Calculated properties

Formula & Symmetry & System & Functional & Remark & Result & expt. \\
\hline
Hg₃ZrSe₂Br₆ & P2₁/c & - & r²SCAN+rVV10 & - & energy above hull 0.0 meV/atom; cohesive energy 2.80 eV/atom; density 6.20 g/cm³; formation energy with spin-orbit coupling -0.925 eV/atom & Hg3ZrSe2Br6 (phase not stated): density = 6.16 g/cm³ (calculated from lattice parameters, X-ray density) \\
Sr₆ScAl(BO₃)₆ & R3̄ & O-site vacancy (VO), frac. coords [0.01, 0.26, 0.19], Wyckoff symbol 18f & DD-RSH-CAM & - & transition level above valence band (+2/0) 5.43 eV; transition level below conduction band (+2/0) 3.62 eV; transition level above valence band (0/-1) 7.70 eV; transition level below conduction band (0/-1) 1.34 eV; transition level above valence band (-1/-2) 8.13 eV; transition level below conduction band (-1/-2) 0.91 eV & - \\
FePdCl₅ & C2/c & - & r²SCAN+U+rVV10 & - & electron effective mass 1.40 m_e & - \\
Zn₃O(SO₄)₂ & P2₁/m & Li at an interstitial site (Liᵢ), growth conditions giving the lowest defect formation energy & r²SCAN with HSE06 band edges & further charges may be stable & formation energy with Fermi level in mid gap 0.65 eV & - \\
Ge2Si & P3m1 & -2.25% biaxial strain in the (0001) plane & HLE17 & - & calculated smallest direct gap 1.017 eV & - \\
CaCu₂As₂ & I4/mmm & - & DFT-r2SCAN & - & states at the Fermi level 0.34 per eV per atom & - \\
Ca₃RhO₆ & R3̄ & T = 300 K & DFT-r2SCAN & - & frequency below which heat is carried in 100 nm grains (50%) 79 cm-1; frequency below which heat is carried in 100 nm grains (90%) 198 cm-1 & - \\
Pb₂In₃PaTe₆ & C2/m & - & r²SCAN+rVV10 & - & mean Bader basin volume (Pb) 27.9 Å³; mean Bader basin volume (In) 29.1 Å³; mean Bader basin volume (Pa) 22.9 Å³; mean Bader basin volume (Te) 40.9 Å³ & - \\